formula; symmetry; method; result
BaAgRhF6 (barium silver rhodium fluoride); P312; r2SCAN; "no 1.617; nc 1.545"
chalcopyrite ZnSnP2; I-42d; r2SCAN; "no 3.249; nc 3.253"
Rb2NaAl6F21; C2; r2SCAN; "refractive index with the optical electric field at polar angle 4° from the z-axis and azimuthal angle 0° from the x-axis 1.364; refractive index with the optical electric field at polar angle 86° from the z-axis and azimuthal angle 180° from the x-axis 1.369; refractive index nb (E ∥ b) 1.370"
Sr4OBr6; P63mc; r2SCAN; "no 1.817; nc 1.825"
Au2Ga2SeS3; C2; r2SCAN; "refractive index with the optical electric field at polar angle 85° from the z-axis and azimuthal angle 180° from the x-axis 2.502; refractive index nb (E ∥ b) 2.699; refractive index with the optical electric field at polar angle 5° from the z-axis and azimuthal angle 0° from the x-axis 3.026"
Hf2(PO4)2(SO4); Cc; r2SCAN; "refractive index with the optical electric field at polar angle 10° from the z-axis and azimuthal angle 0° from the x-axis 1.625; refractive index nb (E ∥ b) 1.648; refractive index with the optical electric field at polar angle 80° from the z-axis and azimuthal angle 180° from the x-axis 1.649"
InS; R3m; r2SCAN; "no 3.131; nc 3.327"
Sr3Ga3Ge2SbO14; P321; r2SCAN; "no 1.793; nc 1.819"